compound & space group & theory & result \\
\hline
PbBi6Te10 & R-3m & PBE+D3(BJ) & unit cell volume (hexagonal axes) 1708 Å³; number of atoms in the cell 51 \\
rorisite (CaClF) & P4/nmm & r2SCANh & unit cell volume (6 atoms) 102.5 Å³ \\
monoclinic Ti2NiAl5 & P2 & PET-OMat-S (machine-learned potential) & unit cell volume 123.5 Å³; number of atoms in the cell 8 \\
beta-SnTe & - & DFT-r2SCAN & unit cell volume 258.4 Å³; number of atoms in the cell 8 \\
tetragonal ScPtPd2 & P4/mmm & DFT-HSE06 & unit cell volume 62.93 Å³; number of formula units Z 1; volume per atom 15.73 Å³ \\
tetragonal Cr5Os & P4/mmm & DFT-r2SCAN & unit cell volume (Z = 1) 77.22 Å³ \\
orthorhombic Y2Ir2ZnAl & Ibam & DFT-r2SCAN & unit cell volume (Z = 4) 463.4 Å³ \\
tetragonal Ba2Mn3P2O2 & I4/mmm & r2SCAN+rVV10 & unit cell volume (Z = 2) 330.7 Å³; volume per atom 18.37 Å³ \\
orthorhombic W3C2 & Pnma & DFT-r2SCAN & unit cell volume 227.0 Å³; number of atoms in the cell 20 \\
orthorhombic FeCoPt2Ni4 & C222 & HISS & unit cell volume 210.2 Å³; number of formula units Z 2 \\
D022 NbGa3 & - & DFT (LDA) & unit cell volume 121.3 Å³; number of atoms in the cell 8 \\
orthorhombic Ca2Y2AgAuSe2Te4 & Amm2 & DFT-r2SCAN & unit cell volume (Z = 2) 661.8 Å³ \\
rhombohedral MgLa2VO6 & R-3 & DFT-HSE06 & unit cell volume (hexagonal axes) 354.4 Å³; number of formula units Z 3 \\
triclinic ordered Ta1.5Nb0.5O5 & P1 & PET-OMat-S+D3(BJ) (machine-learned potential) & unit cell volume 170.3 Å³; number of atoms in the cell 14 \\
monoclinic Sc3BiSe6 & P21/m & DFT-PBEsol & unit cell volume (Z = 2) 465.5 Å³ \\
cubic TaMo3 & Fm-3m & DFT-r2SCAN & unit cell volume (Z = 4) 257.9 Å³ \\